* double perovskite Ba<sub>2</sub>MgTeO<sub>6</sub>, (111) facet, terminated by a half-occupied layer of Mg over BaO<sub>3</sub>: DFT (r2SCAN) perpendicular relaxation of the outermost magnesium atoms away from the slab's central plane -0.58 Å
* ordered GeTe<sub>0.2</sub>Se<sub>0.8</sub> [C2/m], (101) facet, terminated by Ge<sub>5</sub>TeSe<sub>4</sub> over Ge<sub>5</sub>TeSe<sub>4</sub>: DFT (r2SCAN) perpendicular relaxation of the outermost selenium atoms away from the slab's central plane -0.01 Å, perpendicular relaxation of the outermost tellurium atoms away from the slab's central plane 0.26 Å